Simulation summary

According to r²SCAN+DMFT at 600 K with a fixed double counting, AcNiZn2 (space group Cmcm) has a magnetic-ion contribution to the states at the poorer edge of the DMFT gap (0 if there is no gap or a wide band sets it) of 0.00 % and an electronic heat capacity coefficient by DMFT of 4.64 mJ/(mol K²).

At the PBEsol+DMFT level, orthorhombic CoB2 (space group Pmmn, No. 59) shows an electronic specific-heat coefficient γ of 5.670 mJ/(mol K²).

According to r²SCAN, LiGa(SeO3)2 (space group I-42d) has a vibrational entropy S_vib at T = 50 K of 14 J/(mol K), a vibrational entropy S_vib at T = 100 K of 51 J/(mol K), a vibrational entropy S_vib at T = 200 K of 127 J/(mol K), a vibrational entropy S_vib at T = 298 K of 193 J/(mol K), a vibrational entropy S_vib at T = 600 K of 339 J/(mol K) and a vibrational entropy S_vib at T = 1000 K of 459 J/(mol K).

According to PBEsol+DMFT, tetragonal CaFe2Si2(1 0 1) surface (space group I4/mmm, No. 139) (3.6 Å film) has an electronic specific-heat coefficient γ of 92.50 mJ/(mol K²).

At the r²SCAN+rVV10 level, melt-quenched amorphous S48Te27Ge20Sb5 (remark: a learned potential made the glass) shows a vibrational entropy S_vib at room temperature of 4.50 k_B per atom and a zero-point energy (ZPE) of 34.1 meV atom⁻¹.

According to r²SCAN, tetragonal Ti3VZn2 (space group P4/mmm, No. 123) has an energy above hull (E_hull) of 3 meV atom⁻¹, a cohesive energy per atom of 3.79 eV/atom, a Fermi-level density of states of 0.56 per eV per atom, an unrenormalized Sommerfeld coefficient γ0 of 7.86 mJ/(mol K²) and a crystal density of 5.78 g/cm3.

At the r²SCAN level, Ta2NbCr (space group P4/mmm) shows an energy above hull (E_hull) of 89 meV atom⁻¹, a cohesive energy per atom of 6.37 eV/atom, a Fermi-level density of states of 1.11 per eV per atom, an unrenormalized Sommerfeld coefficient γ0 of 10.48 mJ/(mol K²), a crystal density of 12.82 g/cm3 and a spin-orbit-corrected formation energy per atom of 0.075 eV/atom.

According to r²SCAN+U+rVV10, trigonal RbAgMn2Br8 (space group P-3, No. 147) has an energy above hull (E_hull) of 96 meV atom⁻¹, a Fermi-level density of states of 0.20 per eV per atom, an unrenormalized Sommerfeld coefficient γ0 of 5.5 mJ/(mol K²) and a crystal density of 4.34 g/cm3.

According to r²SCAN, orthorhombic Ni2IrCu (space group Cmmm, No. 65) has an energy above hull (E_hull) of 43 meV atom⁻¹, a cohesive energy per atom of 5.05 eV/atom, a Fermi-level density of states of 0.97 per eV per atom, an unrenormalized Sommerfeld coefficient γ0 of 9.12 mJ/(mol K²), a crystal density of 13.11 g/cm3 and a spin-orbit-corrected formation energy per atom of 0.022 eV/atom.

According to PBEsol+DMFT, D019 MoCo3 (space group P63/mmc) (-3% uniaxial strain along [1-100]) has an electronic specific-heat coefficient γ of 17.916 mJ/(mol K²).

At the r²SCAN level, rhombohedral Ti3W(PO4)6 (space group R3, No. 146) shows an isochoric molar heat capacity at 50 K of 78 J/(mol K), an isochoric molar heat capacity at 100 K of 204 J/(mol K), an isochoric molar heat capacity at 200 K of 411 J/(mol K), an isochoric molar heat capacity at 298 K of 541 J/(mol K), an isochoric molar heat capacity at 600 K of 724 J/(mol K) and an isochoric molar heat capacity at 1000 K of 799 J/(mol K).

According to r²SCAN, monoclinic Ti6C2ON3 (space group C2/m, No. 12) has an energy above hull (E_hull) of 0.0 meV atom⁻¹, a cohesive energy per atom of 6.86 eV/atom, a Fermi-level density of states of 0.26 per eV per atom, an unrenormalized Sommerfeld coefficient γ0 of 7.4 mJ/(mol K²) and a crystal density of 5.23 g/cm3.